First-principles data

- hexagonal Hf$_{6}$RuSeTe (#174): DFT-PBEsol volume of the conventional unit cell 175.7 Å³, number of formula units Z 1, volume per atom 19.52 Å³
- rhombohedral As$_{2}$S$_{2}$Se (#160): DFT (LDA) volume of the conventional unit cell (hexagonal axes, 15 atoms) 299.6 Å³
- orthorhombic PdS$_{2}$: rVV10 volume of the conventional unit cell 237.7 Å³, number of formula units Z 4, volume per atom 19.81 Å³
- monoclinic BiTe$_{2}$Y$_{3}$ (#12): BEEF-vdW volume of the conventional unit cell (Z = 2) 365.7 Å³, volume per atom 30.47 Å³
- tetragonal AuIn$_{2}$ (#129): DFT-PBE volume of the conventional unit cell 145.1 Å³, number of formula units Z 2
- Mg2GeO4 (Pbam): MACE-MPA-0 (machine-learned potential) volume of the conventional unit cell 141.9 Å³, number of formula units Z 2
- cubic MgMoO$_{4}$ (#214): r²SCAN+U volume of the conventional unit cell 2040 Å³, number of formula units Z 24, volume per atom 14.17 Å³
- trigonal Be$_{5}$CdS$_{5}$Se (#156): DFT-HSE06 volume of the conventional unit cell 196.0 Å³, number of formula units Z 1, volume per atom 16.33 Å³
- Ge2SnSiO8 (Pmmm): SevenNet-0 (machine-learned potential) volume of the conventional unit cell 120.8 Å³, number of formula units Z 1
- rhombohedral ordered Mg$_{0.25}$Cd$_{0.75}$S (#160): DFT-PBEsol volume of the conventional unit cell (hexagonal axes) 581.4 Å³, number of atoms in the cell 24
- tetragonal CuLiO$_{2}$ (#141): r²SCAN+U volume of the conventional unit cell (Z = 8) 291.8 Å³
- orthorhombic ClOSc (#63): r²SCAN+rVV10 volume of the conventional unit cell 234.1 Å³, number of formula units Z 4, volume per atom 19.51 Å³